Computed values

The (0001) face of MnNb₃S₆ (P6₃22) (half a layer of Mn termination above 3 S) was studied in r2SCAN, where its local magnetic moment of the topmost Mn atoms equals 3.99 Bohr magnetons. Within r2SCAN, RuRh4Ga5 (P4/mmm) is found to have a K_0 of 213 GPa. Within r2SCAN, ZnAl₂Se₄ (I-4) is found to have a main component V_zz of the EFG tensor at Zn of 0.72 ×10²¹ V/m², an asymmetry parameter η of the Zn EFG tensor of 0.00, a magnitude of the Zn quadrupole coupling constant of 2.14 MHz, a highest Zn NQR frequency of 0.641 MHz, a main component V_zz of the EFG tensor at Se of -15.8 ×10²¹ V/m² and an asymmetry parameter η of the Se EFG tensor of 0.26. Within r2SCAN, Zr₃NiO (Cmcm) is found to have an average Bader volume of Zr of 16.0 Å³, an average Bader volume of Ni of 21.4 Å³ and an average Bader volume of O of 10.7 Å³. amorphous Hf64Zr24Mg12 oxide was studied in r2SCAN+rVV10 (remark: a learned potential made the glass), where its optical dielectric constant equals 4.35 and its static relative permittivity equals 19.4. Within r2SCAN, Hf₃Al (P6₃/mmc) is found to have a mass density of 11.57 g/cc, a decomposition energy ΔE_d (compound minus competing phases) of 18 meV atom⁻¹, an atomization energy per atom of 5.97 eV per atom and a Fermi-level density of states of 0.53 per eV per atom. Within r2SCAN+rVV10, Cs₂P₂S₆ (Immm) is found to have a K_0 of 12 GPa. Within r2SCAN+rVV10, Zn₂SiTe₄ (I-42m) is found to have an E above hull of 13 meV atom⁻¹, an atomization energy per atom of 2.93 eV per atom, a mass density of 5.33 g/cc and a formation energy per atom including spin-orbit coupling of -0.320 eV per atom. Electron transport in PtSe₂ (R-3m) was studied in HSE06 with spin–orbit coupling, where its thermoelectric power (TEP) at room temperature with doping of 1e+18 per cubic centimetre equals -550 uV/K, its thermoelectric power (TEP) at room temperature with doping of 1e+19 per cubic centimetre equals -355 uV/K, its thermoelectric power (TEP) at room temperature with doping of 1e+20 per cubic centimetre equals -179 uV/K and its thermoelectric power (TEP) at room temperature with doping of 1e+21 per cubic centimetre equals -62 uV/K. Within PBEsol+DMFT at 600 K with a fixed double counting, paramagnetic, Ba3Pd7C2 (R-3m) is found to have a band gap of the paramagnetic state from DMFT of 0.0 eV, a DFT+DMFT mass enhancement factor of 1.01, a coefficient of the T-linear electronic heat capacity per formula unit in DMFT of 3.6 mJ/(mol K²), a largest DMFT instantaneous local moment m_inst along the spin quantisation axis of 0.71 Bohr magnetons and a largest persistent on-site moment along one axis in the paramagnetic DMFT solution of 0.00 Bohr magnetons. Within r2SCAN+D3(BJ), TiSnS₂Se₂ (Pm) (6 GPa) is found to have a lowest Γ-point phonon frequency excluding acoustic modes (imaginary reported as negative) of 54.62 cm-1. Within r2SCAN+rVV10, a-Ta-Ba-Ge-Si-O (cation ratio Ta:Ba:Ge:Si = 55:19:15:11) (remark: a learned potential made the glass) is found to have a ρ of 6.088 g/cc, a Young's modulus of 67.015 GPa, a mean coordination of the cations of 5.665, a mean bond distance of 2.135 Å and a formation energy per atom of -2.910 eV per atom.